{"formula": "Ta6NbW3", "sg": "P21/m", "xc": "DFT-r2SCAN", "energy above hull [meV/atom]": 16, "cohesive energy [eV/atom]": 7.86, "states at Fermi level [per eV per atom]": 0.95, "unenhanced Sommerfeld coefficient [mJ/(mol K²)]": 22.3, "density [g/cm³]": 16.62, "formation energy with spin-orbit coupling [eV/atom]": -0.053}
{"formula": "K3TlNp2Te6", "sg": "C2/m", "xc": "r²SCAN+rVV10", "cohesive energy [eV/atom]": 3.64, "states at Fermi level [per eV per atom]": 0.27, "unenhanced Sommerfeld coefficient [mJ/(mol K²)]": 7.7, "density [g/cm³]": 5.87, "formation energy with spin-orbit coupling [eV/atom]": -1.119}
{"formula": "ordered Ca2Mg0.5Zn0.5In", "sg": "R-3m", "xc": "DFT-r2SCAN", "energy above hull [meV/atom]": 5, "cohesive energy [eV/atom]": 2.44, "states at Fermi level [per eV per atom]": 0.43, "unenhanced Sommerfeld coefficient [mJ/(mol K²)]": 4.08, "density [g/cm³]": 3.59}
{"formula": "SrPt2Al9", "sg": "I4_1/amd", "xc": "DFT-r2SCAN", "energy above hull [meV/atom]": 59, "cohesive energy [eV/atom]": 4.34, "states at Fermi level [per eV per atom]": 0.32, "unenhanced Sommerfeld coefficient [mJ/(mol K²)]": 8.9, "density [g/cm³]": 5.78, "formation energy with spin-orbit coupling [eV/atom]": -0.544}
{"formula": "RuCoNi", "sg": "C2/m", "xc": "PBEsol+DMFT", "electronic heat capacity coefficient γ [mJ/(mol K²)]": 22.641}
{"formula": "Sc6AlAs2Se3", "sg": "C2/m", "xc": "DFT-r2SCAN", "energy above hull [meV/atom]": 78, "cohesive energy [eV/atom]": 4.91, "states at Fermi level [per eV per atom]": 0.30, "unenhanced Sommerfeld coefficient [mJ/(mol K²)]": 8.5, "density [g/cm³]": 4.54}
{"formula": "Zr2PtNi2", "sg": "P4/mbm", "xc": "PBEsol+DMFT", "electronic heat capacity coefficient γ [mJ/(mol K²)]": 9.445}
{"formula": "NiAu5In4", "sg": "C2/m", "xc": "DFT-r2SCAN", "energy above hull [meV/atom]": 24, "cohesive energy [eV/atom]": 3.34, "states at Fermi level [per eV per atom]": 0.38, "unenhanced Sommerfeld coefficient [mJ/(mol K²)]": 9.0, "density [g/cm³]": 12.22, "formation energy with spin-orbit coupling [eV/atom]": -0.206}